Simulation summary

Compound  Space group  Theory  Result
MgIn2Se4  I-4  r2SCAN  cell volume 404.2 Å³; number of formula units Z 2
Mg5Ta4O15  P3  r2SCAN  cell volume 261.6 Å³; number of atoms in the cell 24
Ba2PbZr3O9  C2  PET-OMat-S+D3(BJ) (machine-learned potential)  cell volume (Z = 2) 446.0 Å³
Bi2Sb4O8BrCl  I4/mmm  LDA  cell volume 513.4 Å³; number of formula units Z 2
Ba2Ti3V2O9  Amm2  r2SCAN+U  cell volume (32 atoms) 388.5 Å³
Ti2Ni3Zn  P-3m1  r2SCAN  cell volume (Z = 2) 152.3 Å³
Sc2Mg3Zn2  Cmmm  r2SCAN  cell volume 288.3 Å³; number of formula units Z 2; volume per atom 20.59 Å³
Zr4P  Pm-3m  PET-OMat-S (machine-learned potential)  cell volume (Z = 1) 118.7 Å³; volume per atom 23.75 Å³
InGaP2  R-3m  HISS  cell volume (hexagonal axes) 545.4 Å³; number of formula units Z 6
Hf2ZrGa3Al6  Fmmm  r2SCAN  cell volume (Z = 4) 823.4 Å³; volume per atom 17.15 Å³
TiTaC2  P-3m1  SevenNet-l3i5 (machine-learned potential)  cell volume 128.9 Å³; number of formula units Z 3
TaRu3  Pm-3m  HSE06  cell volume (Z = 1) 57.19 Å³; volume per atom 14.30 Å³